First-principles data

* Pt1 Zn4 (I4/m, tetragonal): DFT (r2SCAN) principal component of the electric field gradient at the zinc site 3.59 ×10²¹ V/m², (Vxx − Vyy)/Vzz at the Zn site 0.88, abs(CQ) for Zn 10.6 MHz, highest ν_NQR(Zn) 2.86 MHz
* B1 Ba1 F10 P1 (P-62m, hexagonal), holes: r2SCAN+SOC (remark: The holes are so heavy that they may hop rather than move in bands, which the calculation assumes) thermopower at 900 K for a doping level of 1e+18 cm⁻³ 891 μV/K, thermopower at 900 K for a doping level of 1e+19 cm⁻³ 692 μV/K, thermopower at 900 K for a doping level of 1e+20 cm⁻³ 494 μV/K, thermopower at 900 K for a doping level of 1e+21 cm⁻³ 296 μV/K
* Al2 Te5 (I4/m, tetragonal): r2SCAN+rVV10 shear modulus μ 20.6 GPa, Young's modulus E 47.8 GPa, Poisson ratio 0.16, D_calc 5.16 g/cm3, inverse volume compressibility 22.4 GPa, elastic anisotropy (universal index) 0.35
* Hf2GeC MAX phase: DFT (r2SCAN) real part of the relative permittivity at 633 nm 4.4, Im(ε) at 633 nm 21
* Al1 V1 W1 (Cmcm, orthorhombic): DFT (r2SCAN) principal component of the electric field gradient at the aluminum site -2.35 ×10²¹ V/m², (Vxx − Vyy)/Vzz at the Al site 0.30, abs(CQ) for Al 8.32 MHz, highest ν_NQR(Al) 2.45 MHz
* O6 Sr1 W2 (C2/m, monoclinic): PET-MAD-S 1.6 (machine-learned potential) (remark: without LO-TO splitting) top zone-centre optical mode 768 cm-1
* B1 Co1 (Cmcm, orthorhombic), +2.25% shear deformation between [010] and [100]: hybrid DFT (HSE06) lowest Γ-point phonon frequency excluding acoustic modes (imaginary reported as negative) 162.3 cm-1
* Ca3La3(BO3)5 (P63mc): DFT (r2SCAN) rms displacement of Ca along c at 298 K 0.077 angstrom, root mean square atomic displacement (Ca, ⊥ c, 298 K) 0.072 angstrom, rms displacement of La along c at 298 K 0.068 angstrom, root mean square atomic displacement (La, ⊥ c, 298 K) 0.072 angstrom, rms displacement of B along c at 298 K 0.076 angstrom, root mean square atomic displacement (B, ⊥ c, 298 K) 0.073 angstrom
* Fr3 H7 Ru1 (Fmm2, orthorhombic): DFT (r2SCAN) mean net atomic charge of Fr from Bader analysis 0.79 e, mean net atomic charge of Ru from Bader analysis 0.43 e, mean net atomic charge of H from Bader analysis -0.40 e
* Ge4 Ni3 Pd1 (Pm, monoclinic): DFT (r2SCAN) elastic constant C11 221 GPa, elastic constant C12 138 GPa, elastic constant C13 105 GPa, elastic constant C22 185 GPa, elastic constant C23 114 GPa, elastic constant C33 195 GPa
* Al4 Ca1 S7 (Pmn2_1, orthorhombic), antisite aluminum on the sulfur sublattice, on the 4b lattice site at 0.24, 0.82, 0.35: r2SCAN with HSE06 band edges (remark: further charges may be stable) zero-phonon transition energy for hole capture by the q = -1 defect 2.81 eV, Franck-Condon shift dFC for capture of a hole by a center of charge -1 0.71 eV, ⟨ħω⟩ (h⁺ capture, initial q = -1) 32 meV, S (Huang–Rhys, lower bound) for h⁺ capture at q = -1 21.9, classical energy barrier for hole capture by multiphonon emission at charge -1 1.56 eV, PL peak position for radiative hole capture by the -1 charge state 2.10 eV
* Co1 Ir5 Rh4 (P4/mmm, tetragonal): DFT (r2SCAN) theoretical bandgap energy 0.00 eV